Calculated properties

ZnIn₂Se₂S₂ [P1] / r²SCAN+rVV10 and r²SCAN / max. longitudinal piezo coefficient e: 0.32 C/m² / piezoelectric coefficient d33 maximized over crystal orientation: 5.5 pC/N / maximum shear piezoelectric coefficient d: 9.8 pC/N / magnitude of the piezoelectric charge constant under hydrostatic pressure: 0.3 pC/N / maximum longitudinal piezoelectric voltage coefficient g33*: 63.6 mV m/N / largest squared thickness coupling factor: 1.5 %
CaIrGa6 [P4/mmm] / r²SCAN / volume-specific absorption cross-section σ_abs/V of a small sphere in H₂O (400–700 nm): 16 μm²/μm³ / volume-specific absorption cross-section σ_abs/V of a small sphere in H₂O (700–1350 nm): 4.9 μm²/μm³
Mg₂Tl [P6̄2m] / PBEsol + spin-orbit coupling / superconducting energy gap: 0.11 meV / London magnetic penetration depth: 46 nm / coherence length in the superconducting state: 1000 nm / electronic heat capacity coefficient renormalised by electron-phonon coupling: 4.0 mJ/(K² mol of formula units) / N(EF) for both spins: 0.37 per eV per atom / Drude plasma frequency: 5.3 eV
Mg2Ag7Sn2Bi [Cmmm] / HSE / calculated band-gap energy (incl. SOC): 0.00 eV
SrPd₂As₂ [I4/mmm] / r²SCAN / cell volume per atom: 19.9 Å3/atom
Rb₂NaTiBr₆ [C2/m] / r²SCAN+U+rVV10 / E above hull: 1 meV/atom / theoretical density: 3.85 g/cm3
PbS [Amm2], +1.5% biaxial strain in the (001) plane / DFT-LDA / calculated E_gap: 0.21 eV; vs expt.: unstrained PbS (rock salt): band gap 0.4 eV (end member of PbS-SrS alloy series)
CaMnOS [Cmc2₁], at 300 K / r²SCAN / cutoff frequency for 50% of the phonon heat transport in 100 nm grains: 80 cm-1 / cutoff frequency for 90% of the phonon heat transport in 100 nm grains: 215 cm-1